[DFT (r2SCAN)] CuAuGa [Ama2]: conventional cell volume = 177.5 Å³, number of formula units Z = 4
[DFT (r2SCAN)] ordered Ba0.5Ca0.5TiO3 [R3]: conventional cell volume (hexagonal axes) = 368.4 Å³, number of atoms in the cell = 30
[DFT (r2SCAN)] ordered WRu3Al0.5Ga1.5 [I4mm]: conventional cell volume (24 atoms) = 333.7 Å³, volume per atom = 13.90 Å³
[DFT-PBEsol] KSnSb [P63mc]: unit-cell volume (6 atoms) = 215.0 Å³
[DFT (r2SCAN)] Na3(CO3)2 [Pnnm]: conventional cell volume (Z = 2) = 269.1 Å³
[PET-OMat-S+D3(BJ) (machine-learned potential)] In3P2Sb [P3m1]: unit cell volume = 171.1 Å³, number of atoms in the cell = 6
[PET-MAD-S 1.6 (machine-learned potential)] Al3As2Sb [Imm2]: cell volume = 299.9 Å³, number of formula units Z = 2, volume per atom = 24.99 Å³
[r2SCAN+rVV10] GaZn2PN4 [Pmn21]: unit-cell volume (16 atoms) = 168.6 Å³
[HSE06+D3] ordered Zr0.5Ti0.5S2 [P-1]: unit-cell volume = 128.0 Å³, number of atoms in the cell = 6
[DFT (r2SCAN)] Nb5N6 [P3112]: unit cell volume = 368.6 Å³, number of atoms in the cell = 33
[r2SCAN+U] FeHgCs2F6 [Fm-3m]: unit cell volume (40 atoms) = 743.6 Å³
[r2SCAN+U] V2ZnO6 [I4/mmm]: unit cell volume = 974.5 Å³, number of atoms in the cell = 36, volume per atom = 27.07 Å³